Computed values

HfTiS2Se2 (P-3m1), -0.5% biaxial strain in the (0001) plane by r²SCAN+D3(BJ) -> ε_zz (z normal to the (0001) plane) 0.231 %
CoH6Lu (R-3m, rhombohedral), +2.25% (0001) biaxial strain by r²SCAN -> ε_zz (z normal to the (0001) plane) -1.133 %